DFT results

| Formula | Space group | Method | Result |
|---|---|---|---|
| Na3PaNp2Te6 | C2/m | r2SCAN+rVV10 | ρλ product along the least favorable axis 165 ×10⁻¹⁶ Ω m²; spin polarization of the current 100 % |
| ordered Rb$_{0.5}$Li$_{2.5}$Bi | P3m1 | SG4 | lowest optical phonon frequency at Γ (imaginary shown as negative) 26.97 1/cm |